DFT results

SmCuW2O8 in P-1
functional: r2SCAN shifted to the HSE06 gap
remark: 4f levels left out
calculated onset above band gap: 0.11 eV
onset of direct absorption at 10 per μm: 2.80 eV
direct absorption at 589 nm: 0.00 per μm
efficiency of an ideal solar cell 0.5 μm thick by direct absorption: 8.3 %

CaMo2O2(PO4)2 in C2/c
functional: r2SCAN+U shifted to the HSE06 gap
calculated onset above band gap: 0.08 eV
onset of direct absorption at 10 per μm: 1.80 eV
efficiency of an ideal solar cell 0.5 μm thick by direct absorption: 26.7 %

Ba2SnSbAs in P2_1/m
functional: r2SCAN+rVV10 shifted to the HSE06 gap
calculated onset above band gap: 1.01 eV
onset of direct absorption at 10 per μm: 1.79 eV
direct absorption at 589 nm: 16 per μm
efficiency of an ideal solar cell 0.5 μm thick by direct absorption: 2.8 %

CaAg(CO3)2 in C2/c
functional: r2SCAN shifted to the HSE06 gap
calculated onset above band gap: 0.00 eV
onset of direct absorption at 10 per μm: 1.58 eV
efficiency of an ideal solar cell 0.5 μm thick by direct absorption: 32.1 %